[HSE06+BSE] anatase hafnia, at 6 gigapascals: Eb^exc of the direct-exciton ground state = 0.541 eV
[HSE06+BSE] Na₂B₂ZrO₆ (space group R3̄m, #166): Eb^exc of the direct-exciton ground state = 0.890 eV, refractive index n at 589 nm with electron-hole interaction = 1.859
[HSE06+BSE] CaSnTeO₆ (space group P312, #149), [11̄00] axis strained by +3%, remaining dimensions unchanged: Eb^exc of the direct-exciton ground state = 1.004 eV, refractive index n at 589 nm with electron-hole interaction = 1.933
[HSE06+BSE] gallium niobate (space group C2/m, #12), ε_[100] = +1.5%, uniaxial: Eb^exc of the direct-exciton ground state = 1.009 eV, first bright exciton energy EX = 4.780 eV, refractive index n at 589 nm with electron-hole interaction = 2.151
[HSE06+BSE] orthorhombic tridymite (silicon dioxide) (space group C222₁, #20), ε_[001] = -2%, uniaxial: Eb^exc of the direct-exciton ground state = 1.310 eV, refractive index n at 589 nm with electron-hole interaction = 1.535 [experimental value: unstrained SiO2 (amorphous, vitreous silica): refractive index = 1.45; unstrained SiO2 (α-quartz, P3121): exciton binding energy = 0.6 eV (single crystal, approximate, absorption edge minus first exciton peak)]
[G0W0+BSE] LiCuF2 (space group R-3m): Eb^exc of the direct-exciton ground state = 1.902 eV, refractive index n at 589 nm with electron-hole interaction = 1.978
[G0W0+BSE] BaCaHf₂O₆ (space group P4/mmm, #123): Eb^exc of the direct-exciton ground state = 0.605 eV, refractive index n at 589 nm with electron-hole interaction = 2.037
[HSE06+BSE] RaBi₂O₆ (space group P3̄1m, #162), using the RaSb₂O₆ cell parameters: Eb^exc of the direct-exciton ground state = 0.590 eV, refractive index n at 589 nm with electron-hole interaction = 2.109